DFT results

Crystal, Space group, Theory, Formation energy per atom [eV/atom]
SbAsS₃, "Pnma, #62", r2SCAN+rVV10, -0.2